r²SCAN gives tetragonal IrRh4Sr2Sb3 (P-4m2, No. 115) an occupation n_4d per Rh atom of 8.5, an occupied Rh 4d band centre relative to EF of -2.81 eV, an occupation n_5d per Ir atom of 8.1, an occupied Ir 5d band centre relative to EF of -2.75 eV, an occupation n_5s per Sb atom of 1.6 and an occupied Sb 5s band centre relative to EF of -10.30 eV.
PBEsol gives Li2Ca2PAs (P-6m2) a Debye temperature ΘD from the average sound velocity of 467.5 K.
r2SCAN+rVV10 predicts that a Fm-3m LaS (100)/P6_3/mmc V2GaC (0001) junction has an ideal work of separation (W_sep) of 2.12 J m⁻², a minimum distance across the interface d_min of 2.46 angstrom and a contact potential difference Φ(LaS) − Φ(V2GaC) of -2.90 eV.
r²SCAN gives rhombohedral Al3MoY2 (R-3m, No. 166) a theoretical E_gap of 0.00 eV.
HSE06 + SOC gives electrons as charge carriers in tetragonal SrSe2 (I4/mcm, No. 140) a peak relaxation-time-normalized power factor at 300 K with S at least 100 μV K⁻¹ in absolute value of 25 ×10¹⁰ W/(m K² s).
r²SCAN predicts that Ba2YO4 (I4/mmm) has a modulus of rigidity (G) of 41.5 GPa, a Young modulus of 108 GPa, a Poisson's ratio σ of 0.30, a volumetric mass density of 5.52 g cm⁻³, an incompressibility K of 89.4 GPa and a universal elastic anisotropy index of 0.11.
r²SCAN predicts that orthorhombic InBaSi (Imma, No. 74) has a smallest silicon–silicon separation d_min of 2.42 angstrom, a minimum indium–silicon bond distance d_min of 2.68 angstrom and a minimum barium–silicon bond distance d_min of 3.51 angstrom.
r²SCAN predicts that monoclinic CdCeK2O4 (P2/m, No. 10) has an enthalpy of formation of -2.27 eV/atom.